Simulation summary

Calculations on Cd₄Hg₄TeS₃Se₄ (R3m) with PET-OMAD-S (machine-learned potential) yield a unit cell volume (hexagonal axes) of 1336 Å³ and a number of formula units Z of 3. With HISS, we obtain for Ag2ZnGeSe2Te2 (C2) a volume of the unit cell of 439.6 Å³ and a number of atoms in the cell of 16. Calculations on Rb2AgMnF6 (Fm-3m) with PET-OMat-S (machine-learned potential) yield a unit-cell volume (Z = 4) of 671.8 Å³. With PET-MAD-S 1.6 (machine-learned potential), we obtain for CdHgTe₂ (R3̄m) a volume of the conventional unit cell (hexagonal axes, 12 atoms) of 341.3 Å³ and a volume per atom of 28.44 Å³. Calculations on Pd₃PtGe₂ (Ibam) with r2SCAN yield a unit cell volume of 376.8 Å³ and a number of atoms in the cell of 24. Calculations on zincblende SnC with PBE yield a unit cell volume of 131.7 Å³ and a number of atoms in the cell of 8. Calculations on In3PAs2 (I-4m2) with PBE+D3(BJ) yield a volume of the unit cell (12 atoms) of 329.0 Å³. Calculations on Y₂AgGa (Amm2) with HSE06 yield a conventional cell volume (Z = 2) of 195.5 Å³ and a volume per atom of 24.43 Å³. Calculations on covellite CuS (P6₃/mmc) with r2SCAN yield a cell volume (12 atoms) of 201.1 Å³. Calculations on AuCu3 (I4/mmm) with r2SCAN yield a unit cell volume (Z = 2) of 104.3 Å³. With r2SCAN, we obtain for CsAgCl₂ (P2/m) a unit cell volume of 135.5 Å³ and a number of atoms in the cell of 4. With SevenNet-0 (machine-learned potential), we obtain for CaNbBi₂O₈ (Cmmm) a unit cell volume of 346.1 Å³ and a number of atoms in the cell of 24.